Simulation summary

HSE06 run on tetragonal Al2CS in I-42d, point defect F_S finished: (+/0) CTL above the VBM = 2.48 eV, (+/0) CTL below the CBM = 0.05 eV
r²SCAN+D3(BJ) run on triclinic Nb3Se5 in P1, point defect Cl_Se (site 4 of 10), 1 in 30 finished: theoretical energy gap between occupied and unoccupied states = 0.000 eV
r²SCAN+rVV10 run on monoclinic K2TlGdI6 in P21/c finished: formation energy from the elements = -1.46 eV atom⁻¹
r²SCAN+rVV10 shifted to the HSE06 gap run on hexagonal CsTiAt3 in P63/mmc finished: theoretical blueshift of the absorption onset from the bandgap = 0.26 eV, direct absorption edge (α = 10 μm⁻¹) = 3.92 eV, direct contribution to the absorption coefficient at 589 nm = 0.00 per μm, theoretical maximum power conversion efficiency of a 0.5 μm thick solar cell from direct absorption = 8.1 %
HSE06 run on orthorhombic Ba5AlMo2O11 in Pnma finished: theoretical direct gap E_g^dir = 1.69 eV
r2SCAN run on hexagonal YbCdPb in P-62m finished: mean force-constant self-term for Yb = 49 N/m, mean force-constant self-term for Cd = 53 N/m, mean force-constant self-term for Pb = 86 N/m
r2SCAN run on rhombohedral CdBON in R-3c finished: G = 31 GPa, Young's modulus (Y) = 85 GPa
PBEsol run on tetragonal Ti2Al5 in I4/mmm finished: density of states N(E) averaged over approximately E_F ± 0.4 eV = 0.684 states/eV per atom